DFT results

FeB-type titanium monoboride | SevenNet-l3i5 (machine-learned potential) | unit cell volume 85.21 Å³ | number of atoms in the cell 8
rocksalt barium telluride in No. 225 | PBE+D4 | volume of the conventional unit cell 338.7 Å³ | number of formula units Z 4 | volume per atom 42.33 Å³
ZnPdZr2 in No. 123 | DFT-r2SCAN | unit cell volume 73.72 Å³ | number of formula units Z 1
Ge3C in R-3m | DFT (LDA) | unit-cell volume (hexagonal axes, Z = 6) 393.7 Å³
Zr6PtSe2 in P-62m | DFT-PBEsol | cell volume V 176.2 Å³ | number of formula units Z 1 | volume per atom 19.57 Å³
Cs3AuGe4 in Pmmn | PET-OMat-S+D3(BJ) (machine-learned potential) | unit cell volume 570.2 Å³ | number of atoms in the cell 16
Nb3KS6 in No. 187 | DFT-r2SCAN | cell volume V 201.8 Å³ | number of formula units Z 1
CdPt2Ca2 in No. 71 | DFT-HSE06 | unit-cell volume 225.6 Å³ | number of atoms in the cell 10
MnSmSi in No. 129 | DFT-r2SCAN | unit-cell volume 121.6 Å³ | number of formula units Z 2 | volume per atom 20.26 Å³
Hg2SnTl2Te4 in No. 12 | PET-OMAD-S (machine-learned potential) | unit-cell volume (18 atoms) 563.9 Å³
Zr2CsAs2 in No. 139 | DFT-PBEsol | cell volume V 310.6 Å³ | number of atoms in the cell 10
Bi2Sb2SeS3Te2 in No. 6 | DFT (LDA) | unit cell volume 268.1 Å³ | number of formula units Z 1
Ti2TaNbO8 in C2/m | MACE-MPA-0 (machine-learned potential) | cell volume (24 atoms) 275.6 Å³ | volume per atom 11.48 Å³
Ni4Mn4Fe in No. 139 | DFT-PBEsol (remark: not the ground state; doubtful) | unit cell volume 186.4 Å³ | number of atoms in the cell 18
C12H10Cl2ZnN2O4 in No. 2 | HSE06+D3(BJ) | volume of the unit cell (31 atoms) 324.2 Å³
Cu2Ni in No. 225 | DFT-PBE | unit-cell volume 165.7 Å³ | number of formula units Z 4
PdNi2Ge in No. 123 | DFT-r2SCAN | volume of the conventional unit cell (Z = 1) 49.32 Å³ | volume per atom 12.33 Å³
Mo7N13 in P-3m1 | r2SCAN+rVV10 | unit cell volume 378.4 Å³ | number of formula units Z 2
Zr2HfGeO8 in No. 12 | DFT-r2SCAN | cell volume (Z = 2) 284.5 Å³ | volume per atom 11.86 Å³
InY3BaSi2 in No. 107 | DFT-r2SCAN | cell volume (14 atoms) 429.9 Å³
CuTi in No. 187 | RPBE | cell volume V (2 atoms) 30.17 Å³
Hg2Cs2Te3 in No. 12 | DFT-PBEsol | unit cell volume 578.3 Å³ | number of atoms in the cell 14
manganese monosulfide in No. 166 | DFT-PBEsol | volume of the conventional unit cell (hexagonal axes) 95.65 Å³ | number of atoms in the cell 6
AlCo4Fe in No. 12 | DFT-r2SCAN | cell volume V 136.7 Å³ | number of atoms in the cell 12